ZrPtSi2 (space group Cmcm) was studied in HSEsol, where its electronic density of states near the Fermi level (within about 0.4 eV) equals 0.183 states/eV per atom.
Within r2SCAN meta-GGA, Mn2C (space group Pnnm) (spins up-up-down-down) is found to have an electronic density of states near the Fermi level (within about 0.4 eV) of 0.508 states/eV per atom and a maximum local spin moment of 2.622 μB.
Cu substituting for Cr in C15 NbCr2 (space group Fd-3m) (1 in 16) was studied in r2SCAN meta-GGA (remark: doubtful: the average over energy may be far from the value at the Fermi level itself, and can even change the other way), where its electronic density of states near the Fermi level (within about 0.4 eV) equals 0.957 states/eV per atom.
Within HSE06 hybrid DFT, B_C (site 1 of 2) in Ti6C3N2 (space group C2/m) (1 in 9) is found to have an electronic density of states near the Fermi level (within about 0.4 eV) of 0.278 states/eV per atom.